{"compound": "Ni₂Ce₃B₂N₃", "space_group": "I4/mmm", "system": "(001)-plane biaxial strain: +1%, cell clamped out of plane", "method": "r2SCAN", "theoretical band gap Eg [eV]": 0.00}
{"compound": "AuNi₂ZrHf", "space_group": "Cmmm", "system": "(001)-plane biaxial strain: +2%, cell clamped out of plane", "method": "BEEF-vdW", "remark": "doubtful", "N(E) within ~0.2 eV of EF [states/eV per atom]": 0.696}
{"compound": "Ca₃STe₂", "space_group": "P6₃/mmc", "system": "(101̄0) facet, film 11.0 angstroms in thickness", "method": "r2SCAN+SOC", "remark": "doubtful: the cells may differ in a second way, such as a distortion that only some of them made, so their differences needn't come from the stated change", "γ_surf [J/m^2]": 1.00}
{"compound": "TiCo4Ge6", "space_group": "I-42m", "method": "r2SCAN", "Ti-site Vzz [×10²¹ V/m²]": 1.51, "EFG asymmetry parameter η at the Ti site": 0.00, "Ti NQCC (absolute value) [MHz]": 9.03, "highest NQR transition frequency for Ti [MHz]": 1.93, "Co-site Vzz [×10²¹ V/m²]": -2.66, "EFG asymmetry parameter η at the Co site": 0.33}
{"compound": "Pt₂Co", "space_group": "C2/m", "method": "PBEsol", "total magnetic moment per atom [μB per atom]": 0.86}
{"compound": "AuGeP", "space_group": "C2", "method": "r2SCAN", "energy above hull (E_hull) [meV atom⁻¹]": 35, "cohesive energy of the solid [eV/atom]": 3.71, "theoretical density [g cm⁻³]": 8.32, "DFT+SOC formation energy [eV/atom]": -0.164}
{"compound": "P-3m1 Mg3Sb2(0001) on R-3m Bi4Te3(10-14)", "method": "r2SCAN+rVV10", "work of separation per unit area [J/m^2]": 0.87, "shortest nearest-neighbor distance across the interface [Å]": 2.89, "interface dipole potential [eV]": -1.20}
{"compound": "CuBaAsS₄", "space_group": "I4̄", "method": "r2SCAN+rVV10", "energy above hull (E_hull) [meV atom⁻¹]": 115, "cohesive energy of the solid [eV/atom]": 3.93, "theoretical density [g cm⁻³]": 3.64}
{"compound": "AlInSSe2", "space_group": "Cc", "method": "PBEsol", "E_form [eV/atom]": -0.69}
{"compound": "Cd₂HgSe₃", "space_group": "Cc", "method": "Boltzmann equation in r2SCAN+rVV10", "ratio of largest to smallest principal lattice thermal conductivity at 300 K from the phonon Boltzmann equation at the r²SCAN level": 1.18, "r2SCAN BTE phonon thermal conductivity κph in the direction of poorest heat conduction at 300 K [W/(m·K)]": 0.64, "r2SCAN Boltzmann-equation mean phonon linewidth relative to frequency at 300 K [%]": 4.22, "isotropically averaged lattice contribution to the thermal conductivity at 300 K (vdW-corrected r2SCAN) [W/(m·K)]": 0.706}
{"compound": "C4H4O4N2", "space_group": "P21/c", "method": "r2SCAN and r2SCAN+rVV10", "static dielectric constant κ": 4.4}
{"compound": "AgAu₃", "space_group": "Cmmm", "method": "optB88-vdW", "E_form [eV/atom]": -0.04}
{"compound": "CN6O", "space_group": "Pnma", "system": "at 4 GPa", "method": "r2SCAN+D3(BJ)", "largest N–ligand distance in the first coordination shell [Å]": 1.391, "volumetric change [%]": -16.94}
{"compound": "FePt2Mn", "space_group": "Pmmm", "method": "PET-OMat-S (machine-learned potential)", "remark": "not the ground state", "E_form [eV/atom]": -0.28}
{"compound": "MgSrBaSbAs", "space_group": "Cmc2₁", "method": "r2SCAN+rVV10", "Ba-site Vzz [×10²¹ V/m²]": 8.54, "EFG asymmetry parameter η at the Ba site": 0.86, "Ba NQCC (absolute value) [MHz]": 48.8, "highest NQR transition frequency for Ba [MHz]": 27.2, "Sr-site Vzz [×10²¹ V/m²]": 4.48, "EFG asymmetry parameter η at the Sr site": 0.47}
{"compound": "IrInO", "space_group": "P1̄", "method": "r2SCAN", "E_form [eV/atom]": -1.00}